C54 TiSi2 (space group Fddd), Ca substituting for Ti, 1 in 12 by HSE03 → D(E) averaged from about 0.4 eV below to about 0.4 eV above EF 0.338 states/eV per atom
InAlF6 (space group R-3), at 300 K by r²SCAN → lattice heat conductivity 6.2 W/mK, isotopically pure κph 6.2 W/mK, phonon thermal conductivity for a grain size of 100 nm 4.2 W/mK, lattice thermal diffusivity 2.3 mm²/s, CV 2.64 MJ/(m³ K), anharmonic linewidth/frequency (heat-capacity-weighted, %) 2.5
YRuZn2 intermetallic (space group #11) by r²SCAN → E_f -0.31 eV/atom
FeAu2CrS4 (iron gold chromium sulfide) (space group #164) by r²SCAN → nearest-neighbour bond length d(Au–S) 2.30 Å, nearest-neighbour bond length d(Fe–S) 2.31 Å, nearest-neighbour bond length d(Cr–S) 2.37 Å
K2CaCdBi2 intermetallic (space group #72) by r2SCAN+rVV10 → average volume per atom 36.3 Å³/atom
N-ended Ta2N(0001)–Ag(111) interface by r2SCAN+rVV10 → separation work 1.33 J m-2, work of adhesion (capped at twice the metal surface energy) 1.33 J m-2, contact angle θ 86 °, equilibrium interface separation deq 1.99 Å
orthorhombic ZnGeN2 (space group Pna21) by r²SCAN → ρ 6.07 g/cm3, signed distance to the hull of all other phases (positive above) -229 meV atom⁻¹, cohesive energy 4.07 eV/atom
Li6PS5At (space group #9) by r²SCAN → phosphorus 3p occupation number per atom 2.8, sulfur 3p occupation number per atom 5.0, occupied S 3p band centre relative to the VBM -1.60 eV, astatine 6p occupation number per atom 5.6, occupied At 6p band centre relative to the VBM -0.79 eV
Sr2RhHfO6 (strontium rhodium hafnium oxide) (space group #12) by r²SCAN → density of states at the Fermi level 0.38 per eV per atom
Rb2US3 (space group C2/m) by r2SCAN+rVV10 → E_hull 5 meV atom⁻¹, cohesive energy 4.52 eV/atom, ρ 4.73 g/cm3, E_form (SOC) -1.702 eV/atom
C15 ZrCo2 (space group Fd-3m), neutral Zr vacancy, 24-atom cell, Co-rich by WC (remark: doubtful: it includes the strain energy of another functional's geometry) → E_form 1.02 eV
AgCNSe (space group #58) by MACE-MPA-0 (machine-learned potential) (remark: without LO-TO splitting) → top zone-centre optical mode 2151 cm-1
V5W3Pd4 intermetallic (space group #107), I4mm order with 33% unlike pairs by PET-OMat-S (machine-learned potential) → energy relative to the I4mm ordering with 50% unlike pairs -33.16 meV atom⁻¹
zinc-blende MgTe, temperature: 600, bands: hse06, carriers: electrons, doping: 19 by AMSET without the carriers' screening of phonons (r2SCAN's bands fitted to HSE06's, with spin-orbit coupling) → AMSET-predicted Seebeck coefficient α at 600 K for 10¹⁹ cm⁻³ electron doping -195 μV/K, n-type PF_max at 600 K calculated with AMSET 6.3 μW/(cm K²), maximum n-type power factor along the best axis at 600 K (AMSET) 6.3 μW/(cm K²), best-to-worst-axis S²σ ratio at 600 K from AMSET, at the electron concentration that maximizes the best-axis S²σ 1.0, maximum figure of merit zT under electron doping at 600 K using an assumed lattice thermal conductivity 0.20
Li2Ni3RhO8 (lithium nickel rhodium oxide) (space group #12) by r2SCAN+U → largest site-resolved magnetic moment 1.54 Bohr magnetons, μ_0M_s 0.00 T
Ti4C3N (space group #221) by r²SCAN (remark: metallic, and in good metals electrons carry most of the heat) → electronic thermal conductivity from the Wiedemann–Franz law at 300 K 48 W/mK, K/G 1.30, longitudinal elastic wave velocity (vl) 10.5 km s⁻¹, speed of sound (transverse waves) 6.46 km s⁻¹, Debye sound velocity vD 7.13 km s⁻¹, Debye temperature 987 K, glass limit of κ_lat 2.8 W/mK